Computed values

Within r²SCAN, LiZn(SO4)F (space group Pnma) is found to have a principal component of the electric field gradient at the fluorine site of 6.62 ×10²¹ V/m² and a η of the EFG at F of 0.26.

MgInVO4 (space group P4122) was studied in r2SCAN+U, where its net spin moment equals 0.00 μB per atom.

Na2CeF6 (space group P321) was studied in r²SCAN, where its energy above the hull (EAH) equals 0.0 meV/atom, its energy of cohesion equals 4.86 eV/atom and its density equals 4.43 g/cm^3.

Within r²SCAN, a random mixed crystal of LaLu0.75Sc0.25O3 (space group Pnma, no. 62) is found to have an E_mix of 5.4 meV/atom, a symmetric Margules parameter W of 0.144 eV per shared site, a density of 7.64 g/cm^3 and a relative excess volume V^E/V_Vegard of 0.1 %.

Within PBE0, a nearest-neighbor Be_Al–Zn_Al pair in w-AlN is found to have a binding energy ((Be_Al-Zn_Al)^{+} formed from Be_Al^{0} + Zn_Al^{+}, > 0 is attractive) of 0.17 eV, a binding energy ((Be_Al-Zn_Al)^{0} formed from Be_Al^{0} + Zn_Al^{0}, > 0 is attractive) of 0.17 eV, a binding energy ((Be_Al-Zn_Al)^{-} formed from Be_Al^{0} + Zn_Al^{-}, > 0 is attractive) of 0.21 eV and a binding energy ((Be_Al-Zn_Al)^{2-} formed from Be_Al^{-} + Zn_Al^{-}, > 0 is attractive) of -0.53 eV.

ordered Ga0.2Al0.8As0.8Sb0.2 (space group Imm2, no. 44) (in the unit cell of InAl4As4Sb) was studied in GW (G0W0 from r2SCAN), where its calculated lowest direct band-gap energy E_dir equals 1.928 eV.

Within r²SCAN, PdAs2 (space group Pnnm, no. 58) is found to have a principal component of the electric field gradient at the arsenic site of 6.29 ×10²¹ V/m², a η of the EFG at As of 0.29, an unsigned quadrupole coupling constant (QCC) of As of 47.3 MHz and a highest nuclear quadrupole resonance frequency of arsenic of 24.0 MHz.

Within HSE06, a C_O center in K-phase YSiO2N (space group C2/c, no. 15) (Wyckoff position 8f (0.16, 0.48, 0.7)) (remark: By its imaginary polar vibration the perfect crystal would distort at 0 K, and these numbers are for the undistorted form) is found to have an E(4+/2+) - E_VBM of 1.65 eV, an E_CBM - E(4+/2+) of 4.12 eV, an E(2+/+) - E_VBM of 2.24 eV and an E_CBM - E(2+/+) of 3.53 eV.